First-principles data

| Compound | Space group | Theory | Average interband contribution to Im(ε) in the 800–2500 nm range |
|---|---|---|---|
| BiPtTe | Pmn21 | r2SCAN+rVV10 | 21 |
| TiCoIn | P-62m | r2SCAN | 29 |